When SrIrPdGaSn (P4/nmm) is calculated with r2SCAN, the n(Ir 5d) per atom summed over filled states is 8.3, the occupied Ir 5d band centre relative to EF is -2.48 eV, the n(Pd 4d) per atom summed over filled states is 9.4, the occupied Pd 4d band centre relative to EF is -3.15 eV, the n(Ga 4s) per atom summed over filled states is 1.3 and the occupied Ga 4s band centre relative to EF is -6.62 eV.
When Li3PaU2Se6 (C2/m) is calculated with r2SCAN, the n(Pa 6d) per atom summed over filled states is 2.5, the n(Pa 5f) per atom summed over filled states is 1.8, the occupied Pa 5f band centre relative to EF is -1.21 eV, the n(U 6d) per atom summed over filled states is 2.3, the n(U 5f) per atom summed over filled states is 3.0 and the occupied U 5f band centre relative to EF is -1.01 eV.
We ran r2SCAN on Y3Os8B6 (Fmmm) and found that its n(Y 4d) per atom summed over filled states is 2.0, its occupied Y 4d band centre relative to EF is -2.75 eV, its n(Os 5d) per atom summed over filled states is 6.9, its occupied Os 5d band centre relative to EF is -3.10 eV, its n(B 2p) per atom summed over filled states is 2.5 and its occupied B 2p band centre relative to EF is -4.25 eV.
We ran r2SCAN on Zr3Ti3SiAs2 (P-62m) and found that its n(Zr 4d) per atom summed over filled states is 3.3, its occupied Zr 4d band centre relative to EF is -2.21 eV, its n(Ti 3d) per atom summed over filled states is 2.9, its occupied Ti 3d band centre relative to EF is -1.76 eV, its n(Si 3p) per atom summed over filled states is 3.1 and its occupied Si 3p band centre relative to EF is -3.29 eV.
We ran r2SCAN+U on PbFeIn2O6 (R3) and found that its n(Pb 6s) per atom summed over filled states is 1.4, its occupied Pb 6s band centre relative to EF is -6.78 eV, its n(Pb 6p) per atom summed over filled states is 0.9, its occupied Pb 6p band centre relative to EF is -4.34 eV, its n(Fe 3d) per atom summed over filled states is 5.6 and its occupied Fe 3d band centre relative to EF is -6.49 eV.
We ran r2SCAN+rVV10 on Ba2Pd4Bi3As (P-4m2) and found that its n(Ba 5p) per atom summed over filled states is 6.0, its occupied Ba 5p band centre relative to EF is -13.55 eV, its n(Pd 4d) per atom summed over filled states is 9.4, its occupied Pd 4d band centre relative to EF is -2.99 eV, its n(Bi 6s) per atom summed over filled states is 1.8 and its occupied Bi 6s band centre relative to EF is -11.16 eV.
We ran r2SCAN+rVV10 on AgMnTe2 (P2_1/m) and found that its n(Te 5p) per atom summed over filled states is 4.7 and its occupied Te 5p band centre relative to EF is -2.95 eV.
When V4Ru5Ga (P4/mmm) is calculated with r2SCAN, the n(V 3d) per atom summed over filled states is 3.8, the occupied V 3d band centre relative to EF is -2.85 eV, the n(Ru 4d) per atom summed over filled states is 7.3, the occupied Ru 4d band centre relative to EF is -3.46 eV, the n(Ga 4s) per atom summed over filled states is 1.0 and the occupied Ga 4s band centre relative to EF is -8.01 eV.
We ran r2SCAN on BaBiSbO6 (P-31c) and found that its n(Ba 5p) per atom summed over filled states is 5.9, its occupied Ba 5p band center relative to the valence band maximum is -9.69 eV, its n(Bi 6s) per atom summed over filled states is 1.0, its occupied Bi 6s band center relative to the valence band maximum is -8.36 eV, its n(Bi 6p) per atom summed over filled states is 1.1 and its occupied Bi 6p band center relative to the valence band maximum is -3.42 eV.
We ran r2SCAN+rVV10 on RbGdCuSe3 (Cmcm) and found that its n(Rb 4p) per atom summed over filled states is 6.0, its occupied Rb 4p band centre relative to EF is -10.44 eV, its n(Gd 5d) per atom summed over filled states is 2.0, its n(Gd 4f) per atom summed over filled states is 7.1, its occupied Gd 4f band centre relative to EF is -4.32 eV and its n(Cu 3d) per atom summed over filled states is 9.6.
When YZr2NiCu2Al3 (Amm2) is calculated with r2SCAN, the n(Y 4d) per atom summed over filled states is 2.3, the occupied Y 4d band centre relative to EF is -2.12 eV, the n(Zr 4d) per atom summed over filled states is 3.1, the occupied Zr 4d band centre relative to EF is -1.83 eV, the n(Ni 3d) per atom summed over filled states is 8.9 and the occupied Ni 3d band centre relative to EF is -2.21 eV.
When Re2Sb4O13 (P-1) is calculated with r2SCAN+rVV10, the n(Re 5d) per atom summed over filled states is 3.9, the occupied Re 5d band center relative to the valence band maximum is -5.40 eV, the n(Sb 5s) per atom summed over filled states is 1.6, the occupied Sb 5s band center relative to the valence band maximum is -5.67 eV, the n(Sb 5p) per atom summed over filled states is 1.4 and the occupied Sb 5p band center relative to the valence band maximum is -3.44 eV.
We ran r2SCAN on Hf2FePdSb2 (I-42d) and found that its n(Hf 5d) per atom summed over filled states is 3.1, its occupied Hf 5d band center relative to the valence band maximum is -2.31 eV, its n(Fe 3d) per atom summed over filled states is 7.2, its occupied Fe 3d band center relative to the valence band maximum is -1.03 eV, its n(Pd 4d) per atom summed over filled states is 9.2 and its occupied Pd 4d band center relative to the valence band maximum is -4.32 eV.
We ran r2SCAN+rVV10 on Ca4GeBr5 (C2/m) and found that its n(Ge 4s) per atom summed over filled states is 1.7, its occupied Ge 4s band centre relative to EF is -7.23 eV, its n(Ge 4p) per atom summed over filled states is 4.1, its occupied Ge 4p band centre relative to EF is -0.53 eV, its n(Br 4p) per atom summed over filled states is 5.7 and its occupied Br 4p band centre relative to EF is -4.03 eV.
We ran r2SCAN+rVV10 on DyZrSb (I4/mmm) and found that its n(Sb 5p) per atom summed over filled states is 3.7 and its occupied Sb 5p band centre relative to EF is -3.27 eV.
We ran r2SCAN on BaTcH9 (P6_3/mmc) and found that its n(Ba 5p) per atom summed over filled states is 6.0, its occupied Ba 5p band center relative to the valence band maximum is -10.98 eV, its n(Tc 4d) per atom summed over filled states is 6.1, its occupied Tc 4d band center relative to the valence band maximum is -1.82 eV, its n(H 1s) per atom summed over filled states is 1.2 and its occupied H 1s band center relative to the valence band maximum is -1.77 eV.
When Sc2Ir3In (P-3m1) is calculated with r2SCAN, the n(In 5p) per atom summed over filled states is 2.3 and the occupied In 5p band centre relative to EF is -4.12 eV.
When TiFeRuSi (F-43m) is calculated with r2SCAN, the n(Ti 3d) per atom summed over filled states is 2.9, the occupied Ti 3d band center relative to the valence band maximum is -2.84 eV, the n(Fe 3d) per atom summed over filled states is 7.1, the occupied Fe 3d band center relative to the valence band maximum is -1.83 eV, the n(Ru 4d) per atom summed over filled states is 7.5 and the occupied Ru 4d band center relative to the valence band maximum is -3.31 eV.
When Ga2PbAt6 (R3) is calculated with r2SCAN+rVV10, the n(Pb 6p) per atom summed over filled states is 1.7, the occupied Pb 6p band center relative to the valence band maximum is -2.71 eV, the n(At 6p) per atom summed over filled states is 5.1 and the occupied At 6p band center relative to the valence band maximum is -1.83 eV.
We ran r2SCAN on Cs2BaCd2O4 (C2/m) and found that its n(Cs 5p) per atom summed over filled states is 5.9, its occupied Cs 5p band center relative to the valence band maximum is -7.93 eV, its n(Ba 5p) per atom summed over filled states is 5.9, its occupied Ba 5p band center relative to the valence band maximum is -10.69 eV, its n(Cd 4d) per atom summed over filled states is 9.9 and its occupied Cd 4d band center relative to the valence band maximum is -6.92 eV.
When La3AuIn3Ge2 (P-62m) is calculated with r2SCAN, the n(La 5d) per atom summed over filled states is 2.2, the occupied La 5d band centre relative to EF is -2.36 eV, the n(La 4f) per atom summed over filled states is 0.2, the occupied La 4f band centre relative to EF is -1.75 eV, the n(Au 5d) per atom summed over filled states is 9.5 and the occupied Au 5d band centre relative to EF is -5.27 eV.
We ran r2SCAN on LaRh6Sn3Si (P-6m2) and found that its n(La 5d) per atom summed over filled states is 2.2, its occupied La 5d band centre relative to EF is -2.66 eV, its n(La 4f) per atom summed over filled states is 0.2, its occupied La 4f band centre relative to EF is -1.66 eV, its n(Rh 4d) per atom summed over filled states is 8.4 and its occupied Rh 4d band centre relative to EF is -2.40 eV.
We ran r2SCAN on RuRhP (Pnma) and found that its n(Ru 4d) per atom summed over filled states is 7.2, its occupied Ru 4d band centre relative to EF is -3.16 eV, its n(Rh 4d) per atom summed over filled states is 8.2, its occupied Rh 4d band centre relative to EF is -2.60 eV, its n(P 3p) per atom summed over filled states is 3.3 and its occupied P 3p band centre relative to EF is -5.66 eV.
When NaTlCdCl4 (P2_1/m) is calculated with r2SCAN+rVV10, the n(Tl 6s) per atom summed over filled states is 2.0, the occupied Tl 6s band center relative to the valence band maximum is -2.87 eV, the n(Tl 6p) per atom summed over filled states is 0.7, the n(Cd 4d) per atom summed over filled states is 10, the occupied Cd 4d band center relative to the valence band maximum is -6.97 eV and the n(Cl 3p) per atom summed over filled states is 5.6.